First-principles data

CrB-type WB(100) surface, 4.7 Å thin film
functional: HSE06
remark: doubtful: it includes the strain energy of another functional's geometry
surface energy: 4.1 J/m2

SrMgZn2Ge2(11-20) surface [P-3m1], 4.3 Å thin film
functional: HSE12s
remark: doubtful: it includes the strain energy of another functional's geometry
surface energy: 0.7 J/m2

Cu2O [Pn-3m], (111) surface
functional: r²SCAN+rVV10
surface energy: 1.0 J/m2

SrGaAlTe4(210) surface [P4/nbm], Te termination above Sr (out of SrGaAl), Te, Te, GaAl (out of SrGaAl) and Te
functional: r²SCAN+rVV10
surface energy: 0.4 J/m2

Ag2ZrTeO6 [R-3], (21-31) surface
functional: r²SCAN
surface energy: 1.1 J/m2

Ca5VO6(131) surface [C2/m]
functional: r²SCAN
surface energy: 0.8 J/m2

PtB2S4O16(100) surface [P-1], O termination above SO2
functional: r²SCAN+rVV10
surface energy: 0.1 J/m2

Cu2InBSe4 [I-42m], (001) surface
functional: r²SCAN
surface energy: 0.4 J/m2

PdAu2 [R-3m], (10-11) surface, 3.7 Å film
functional: r²SCAN
surface energy: 1.4 J/m2

UCu2Si2(103) surface [I4/mmm], Cu termination above Si
functional: r²SCAN
surface energy: 1.5 J/m2

Y3GaN(100) surface [Pm-3m]
functional: r²SCAN+rVV10
surface energy: 1.3 J/m2

Nd3Si2S8Br(20-1) surface [C2/c], S termination above S, S and S
functional: r²SCAN
surface energy: 0.4 J/m2